| compound | symmetry | method | remark | result |
|---|---|---|---|---|
| GdN | P63/mmc, #194 | DFT-r2SCAN | - | magnetic moment 7.0 μB per formula unit |
| Bi2FeO6Ru | R3, #146 | DFT-r2SCAN | another spin order may be lower | magnetic moment 4.07 μB/formula unit |
| Cr5Na3O8 | R-3m, #166 | r2SCAN+U | the magnetic order is undecided | total magnetization 0.00 μB per formula unit |
| AlCuHg2Te4 | I-4, #82 | DFT-HSE06 | - | net moment 0.00 μB/formula unit |
| SrMn2V2O8 | R-3 | PBE+U | - | total magnetization 0.00 μB per formula unit |
| Ta2MnVPt4 | Cmmm | rev-vdW-DF2 | another spin order may be lower | total magnetic moment per formula unit 2.24 μB |
| O6SiSr2Ti | Fm-3m, #225 | r2SCAN+rVV10 | - | net magnetic moment 0.00 μB per formula unit |
| CaO6Ru2Sr | Amm2, #38 | DFT-PBEsol | - | magnetic moment 0.13 μB per formula unit |
| BBr2Zr2 | R-3m, #166 | r2SCAN+rVV10 | - | magnetic moment per formula unit 0.00 μB |
| Cd3Cu7Ni5Sc3 | P3m1, #156 | r2SCAN+rVV10 | - | net magnetic moment 0.00 μB per formula unit |
| MgAlSi | Pnma | DFT-r2SCAN | - | total magnetization per formula unit 0.00 μ_B |
| SrMn3HfN5 | C2/c | DFT-r2SCAN | - | magnetic moment 0.00 μB per formula unit |
| GdRh2 | Fd-3m, #227 | vdW-DF3-opt2 | - | magnetic moment 6.98 μB per formula unit |
| As2Ba4Se | Cc, #9 | DFT-r2SCAN | - | total magnetic moment per formula unit 0.00 μB |
| O2V | P63/mmc, #194 | r2SCAN+rVV10 | - | net magnetic moment 0.84 μB/formula unit |
| MnCrGa2 | Fm-3m | DFT-PBE | another spin order may be lower | net magnetic moment 4.30 μB/formula unit |